Calculated properties

compound, symmetry, method, remark, result
TaRhGe, No. 62, r2SCAN, -, total magnetic moment 0.00 μB per formula unit
CrMn3Ge4, No. 146, PBEsol, another spin order may be lower, magnetic moment per formula unit 6.80 μB
ScMnBe4, No. 65, r2SCAN, -, total magnetic moment per formula unit 0.00 μ_B
NiSc7Br12, No. 148, r2SCAN+rVV10, -, total magnetic moment 1.0 μB/formula unit
Bi8In3RuTa3WO28, P1, HSE06, -, magnetic moment per formula unit 0.00 μB
FePbSi, No. 46, PBEsol, not the ground state, total magnetic moment per formula unit 1.27 μB
NaIrHgH6, F-43m, r2SCAN, -, magnetic moment 0.00 μB per formula unit
HfZr3C2, No. 164, r2SCAN, -, total spin moment 0.00 μB per formula unit
TaMnIrAl, F-43m, r2SCAN, -, magnetic moment 0.00 μB per formula unit
NaGe2N3, No. 36, HSE06+D3, -, total magnetic moment 0.00 μB per formula unit
Ba3FeTaNbO9, No. 156, AM05, another spin order may be lower, magnetic moment 4.00 μB per formula unit
Fr2Si4O9, No. 2, r2SCAN, -, total spin moment 0.00 μB/formula unit
Zr2TiZn6, P6/mmm, r2SCAN, -, magnetic moment 0.00 μB/formula unit
Ca4Al6O12Te, No. 217, r2SCAN, -, net magnetic moment 0.00 μB/formula unit
Ti3Se4S2, No. 164, PBEsol, -, total magnetic moment per formula unit 0.00 μB
Ca2Os3B5, No. 5, r2SCAN, -, total spin moment 0.00 μB/formula unit
Nb2RuB2, P4/mnc, revTPSS, -, magnetic moment per formula unit 0.00 μB
Hf3O3N2, No. 63, r2SCAN, -, magnetic moment 0.00 μB per formula unit
Li2In, No. 63, r2SCAN, -, net magnetic moment 0.00 μB per formula unit
β-NaFeO2, -, r2SCAN+U, in its own antiferromagnetic order, total magnetic moment per formula unit 0.00 μB
Co3CuAg4, No. 123, r2SCAN, another spin order may be lower, total magnetic moment 5.95 μB/formula unit
ZrMn2Ga3, P4/mmm, r2SCAN, -, net magnetic moment 0.00 μB per formula unit
Co2FePd, No. 129, MS1, another spin order may be lower, magnetic moment 6.75 μB per formula unit
Co5Cu3Be6, P4/mmm, r2SCAN, the magnetic order is undecided, net magnetic moment 0.00 μB per formula unit
Hf2VSe4Te2, No. 156, PBEsol, another spin order may be lower, total magnetic moment 1.19 μB per formula unit
Cs2SiTe3, No. 12, r2SCAN, -, magnetic moment 0.00 μB/formula unit
VPd3Ni2Si2Ge, No. 6, SCAN, another spin order may be lower, total spin moment 2.20 μB/formula unit
Co3Rh5, No. 123, r2SCAN, -, net moment per formula unit 10.81 μB
Ba3Dy2Zn2As2O5, P42/mnm, r2SCAN+rVV10, 4f moments left out, magnetic moment 0.00 μB/formula unit
NiS, Fm-3m, PBE, -, net magnetic moment 0.00 μB per formula unit
ScTeI7, No. 156, r2SCAN+rVV10, -, total magnetic moment per formula unit 0.00 μB
Na2MgP, No. 129, PBEsol, -, net magnetic moment 0.00 μB per formula unit